## Zn4Ni3Hf (I4/mmm, tetragonal)
SCAN results
density of states N(E) averaged over approximately EF ± 0.2 eV: 0.389 states/eV per atom

## RhTi2 (I4/mmm, tetragonal), -3.6% biaxial strain in (001), no Poisson relaxation
HISS results
remark: doubtful: the average over energy may be far from the value at the Fermi level itself, and can even change the other way
density of states N(E) averaged over approximately EF ± 0.2 eV: 0.304 states/eV per atom

## Rh2MnAl (P4/mmm)
HSE06 results
density of states N(E) averaged over approximately EF ± 0.2 eV: 0.233 states/eV per atom
spin polarization P close to the Fermi level: 0.00 %
max. atomic spin moment ms: 4.242 μB

## Cu5AgNi2 (Pmm2, orthorhombic), -3% [100] uniaxial strain, lateral dimensions fixed
r2SCAN+rVV10 results
density of states N(E) averaged over approximately EF ± 0.2 eV: 0.471 states/eV per atom

## YLa2Al (P4mm, tetragonal)
PBEsol results
density of states N(E) averaged over approximately EF ± 0.2 eV: 1.084 states/eV per atom
mean Fermi speed: 2.861 10⁵ m/s
Voigt–Reuss–Hill shear modulus: 22.12 GPa
modulus of elasticity (Hill average): 55.29 GPa
elastic constant C11: 68.55 GPa
elastic constant C12: 15.78 GPa

## W2VZr (P4/mmm, tetragonal)
optPBE-vdW results
density of states N(E) averaged over approximately EF ± 0.2 eV: 1.235 states/eV per atom
mean Fermi speed: 4.054 10⁵ m/s
orientationally averaged unscreened plasma frequency: 6.643 eV
in-plane Drude plasma frequency: 7.135 eV
bare c-axis plasma frequency ωp,c: 5.530 eV
orientationally averaged ρλ figure of merit: 5.869 10⁻¹⁶ Ω m²

## NbMo3CN3 (P3m1), +1.6% biaxial strain in the (0001) plane
PBEsol results
density of states N(E) averaged over approximately EF ± 0.2 eV: 0.347 states/eV per atom
strain energy per atom: 10.31 meV per atom
⟨σ∥⟩ (tension positive): 10.37 GPa

## Ni2HfSi2 (I4/mmm, tetragonal), -1% [001] uniaxial strain
r²SCAN results
density of states N(E) averaged over approximately EF ± 0.2 eV: 0.477 states/eV per atom
orientationally averaged unscreened plasma frequency: 5.547 eV
in-plane Drude plasma frequency: 4.861 eV
bare c-axis plasma frequency ωp,c: 6.713 eV
orientationally averaged ρλ figure of merit: 9.640 10⁻¹⁶ Ω m²
basal-plane ρλ: 11.66 10⁻¹⁶ Ω m²

## Ag2Ni3La (Cmmm, orthorhombic)
HSE06 results
density of states N(E) averaged over approximately EF ± 0.2 eV: 0.389 states/eV per atom

## Al2YLa (Fm-3m, cubic)
HSE06 results
density of states N(E) averaged over approximately EF ± 0.2 eV: 0.250 states/eV per atom

## CaZn3Ga (I4mm), (100) surface, 8.3 Å film
r2SCAN+rVV10 results
density of states N(E) averaged over approximately EF ± 0.2 eV: 0.374 states/eV per atom

## InTi3, slab model of the (001) surface, ~10 Å thick ({10-10} of the parent hexagonal lattice), outermost In replaced by Tl
r²SCAN results
density of states N(E) averaged over approximately EF ± 0.2 eV: 0.978 states/eV per atom

## Sr2NiP (Amm2), on the lattice of Ca2NiP
HSE12s results
density of states N(E) averaged over approximately EF ± 0.2 eV: 0.543 states/eV per atom
mean Fermi speed: 3.170 10⁵ m/s

## Al6Cu3Ru (P3m1, trigonal), +1.2% shear, axes [1-100] and [0001]
HSE06 results
density of states N(E) averaged over approximately EF ± 0.2 eV: 0.168 states/eV per atom
strain energy per atom: 0.522 meV per atom
shear stress σs: 0.916 GPa

## InPt2Mg (P4/mmm, tetragonal)
r²SCAN results
density of states N(E) averaged over approximately EF ± 0.2 eV: 0.255 states/eV per atom
orientationally averaged unscreened plasma frequency: 7.201 eV
in-plane Drude plasma frequency: 6.033 eV
bare c-axis plasma frequency ωp,c: 9.098 eV
orientationally averaged ρλ figure of merit: 12.07 10⁻¹⁶ Ω m²
basal-plane ρλ: 17.14 10⁻¹⁶ Ω m²

## cubic perovskite MoBaO3 (Pm-3m, cubic), +3.6% (001) biaxial strain
PBEsol results
density of states N(E) averaged over approximately EF ± 0.2 eV: 0.411 states/eV per atom
strain energy per atom: 34.24 meV per atom
⟨σ∥⟩ (tension positive): 11.69 GPa

## Ir3Cu (Pmmm)
HSE06 results
density of states N(E) averaged over approximately EF ± 0.2 eV: 0.643 states/eV per atom
mean Fermi speed: 5.282 10⁵ m/s

## ZnHf2N(11-20) slab (R-3m, rhombohedral), 8.0 Å thick film
PBEsol results
density of states N(E) averaged over approximately EF ± 0.2 eV: 0.588 states/eV per atom

## Pt7W (Fm-3m, cubic)
LDA results
remark: doubtful
density of states N(E) averaged over approximately EF ± 0.2 eV: 1.346 states/eV per atom

## MoTi4HfSi4 (P4/m, tetragonal), +2.4% [110] uniaxial strain, lateral dimensions fixed
r²SCAN results
density of states N(E) averaged over approximately EF ± 0.2 eV: 0.441 states/eV per atom
strain energy per atom: 8.089 meV per atom
σ_uniaxial (tensile > 0): 7.299 GPa

## TiWSr2O6 (C2/m, monoclinic), -0.8% [100] uniaxial strain
r²SCAN results
density of states N(E) averaged over approximately EF ± 0.2 eV: 0.285 states/eV per atom
strain energy per atom: 0.661 meV per atom
σ_uniaxial (tensile > 0): -1.985 GPa

## PdTe5 (Cmmm, orthorhombic), at p = 1.5 GPa
LDA results
remark: doubtful
density of states N(E) averaged over approximately EF ± 0.2 eV: 0.369 states/eV per atom

## AlB3As4(11-20) slab (R3m, rhombohedral), 5.2 Å thick film
SG4 results
density of states N(E) averaged over approximately EF ± 0.2 eV: 0.377 states/eV per atom

## CrTa2 (I4/mmm, tetragonal), +1% [110] uniaxial strain, lateral dimensions fixed
PBEsol results
density of states N(E) averaged over approximately EF ± 0.2 eV: 1.148 states/eV per atom
mean Fermi speed: 3.893 10⁵ m/s
strain energy per atom: 1.268 meV per atom
σ_uniaxial (tensile > 0): 2.740 GPa

## CuAgCoTi (P4mm, tetragonal), at p = 4 GPa
HSE06 results
density of states N(E) averaged over approximately EF ± 0.2 eV: 0.662 states/eV per atom
mean Fermi speed: 2.685 10⁵ m/s

## InFe2Mn (P4/mmm, tetragonal)
PBEsol results
density of states N(E) averaged over approximately EF ± 0.2 eV: 0.873 states/eV per atom
mean Fermi speed: 2.403 10⁵ m/s
spin polarization P close to the Fermi level: -32.18 %
Voigt–Reuss–Hill shear modulus: 52.59 GPa
modulus of elasticity (Hill average): 139.1 GPa
elastic constant C11: 170.3 GPa

## beta-AuTi3 (Pm-3n, cubic)
PBEsol results
density of states N(E) averaged over approximately EF ± 0.2 eV: 0.952 states/eV per atom

## Ga4Mg (I4/m, tetragonal)
BLYP results
density of states N(E) averaged over approximately EF ± 0.2 eV: 0.436 states/eV per atom

## Mo6SnGa (P4/mmm)
r2SCAN+rVV10+SOC results
density of states N(E) averaged over approximately EF ± 0.2 eV: 0.806 states/eV per atom

## YZn3 (Pm-3m, cubic)
PBEsol results
density of states N(E) averaged over approximately EF ± 0.2 eV: 0.799 states/eV per atom
mean Fermi speed: 5.017 10⁵ m/s
orientationally averaged unscreened plasma frequency: 6.200 eV
orientationally averaged ρλ figure of merit: 7.997 10⁻¹⁶ Ω m²

## MoTaN2 (Pmm2, orthorhombic)
HISS+SOC results
density of states N(E) averaged over approximately EF ± 0.2 eV: 0.280 states/eV per atom
mean Fermi speed: 5.589 10⁵ m/s

## CoMn2Ge (P4/mmm, tetragonal), -3% (001) biaxial strain
HSE12 results
remark: doubtful: it relaxed to a cell whose proportions differ from the given one's by over 8%
density of states N(E) averaged over approximately EF ± 0.2 eV: 0.210 states/eV per atom
spin polarization P close to the Fermi level: 8.83 %
max. atomic spin moment ms: 4.300 μB
strain energy per atom: 14.19 meV per atom
⟨σ∥⟩ (tension positive): -4.618 GPa